Computed values

Formula, Space group, Case, Theory, Remark, net spin moment [μB per atom], expt.
Cu₃PO₄, P3̄m1, -, r²SCAN, -, 0.00, -
Ba₄Ni₃CoS₈, Amm2, -, r²SCAN, -, 0.00, -
Na₂LiVCl₆, R3, -, r2SCAN+U, -, 0.20, -
MnAl, P4/mmm, uud spin arrangement, PBEsol+SOC, -, 0.29, -
Mo₆Fe₇ mu phase, -, -, r²SCAN, -, 0.00, -
U₃O₈, Ama2, -, r2SCAN+U, -, 0.00, -
LiMnGeO₄, Imma, -, r2SCAN+U, -, 0.00, -
Ru₂O₅, C2/c, -, r²SCAN, -, 0.00, -
Ag₂Al₂TeSe₃, C2, -, r²SCAN, -, 0.00, -
FeSi-type MnSi, -, -, HSEsol, -, 0.50, "saturation moment per atom 0.2 μB (B20, spontaneous moment per Mn; helimagnetic in zero field)"
Cr₃NiP₂, Pmc2₁, -, r²SCAN, -, 0.23, -
TaRhCoZn, F-43m, "(110) surface, 6.4 Å film", GGA-PBEsol, -, 0.00, -
MnIrCl₆, C2, -, r2SCAN+U+rVV10, -, 0.50, -
Co₅Al₄Ge, P4/mmm, [001] axis strained uniaxially by +1%, r2SCAN+SOC, -, 0.16, -
CuGaF6, C2/m, -, r2SCAN+rVV10, -, 0.00, -
CsSnSbTe3, P21/m, -, r2SCAN+rVV10, -, 0.00, -
Cr₂GeVS₆, R3, -, r²SCAN, -, 0.00, -
TlPm₄Te₃, Cmmm, -, r2SCAN+rVV10, 4f moments left out, 0.00, -
Li₄Ag₄In, I4/mmm, -, r²SCAN, -, 0.00, -
SrLuFe₂O₅, P4/mmm, -, HISS, -, 1.00, -
Cs2RbTiF6, P-1, -, r2SCAN+U, -, 0.10, -
spinel LiTi₂O₄, Fd3̄m, -, r2SCAN+D3, -, 0.08, -
Li₄Co₃CrO₈, R3̄m, -, r2SCAN+U, -, 0.00, -
AlAsO₄, Cmmm, -, r2SCAN+rVV10, -, 0.00, -
Mg₂GeO₄, C2/m, -, r²SCAN, -, 0.00, -
Mg₂NiIr₅B₂, P4/mbm, -, r²SCAN, -, 0.00, -
Ag₂CoSnS₄, I4̄, under biaxial strain of -1% in the (001) plane, r²SCAN, -, 0.00, -
Hg₂ZnTe₂S, Cmc2₁, -, r2SCAN+rVV10, -, 0.00, -
K2ScPaTe4, P2/m, -, r2SCAN+rVV10, -, 0.00, -
pyrite-type MnTe₂, -, -, rev-vdW-DF2, -, 0.36, -
4Hb-TaS₂, -, -, r2SCAN+rVV10, -, 0.00, -
Mg₃As₂, P4₂/nmc, -, r²SCAN, -, 0.00, -